[r²SCAN+rVV10] InSbSe [Cm, monoclinic]: bulk interlayer spacing = 6.65 angstrom, distance of closest approach between atoms of different layers = 3.50 angstrom
[r²SCAN+rVV10] KNpI6 [C2/m]: bulk interlayer spacing = 6.08 angstrom, distance of closest approach between atoms of different layers = 4.03 angstrom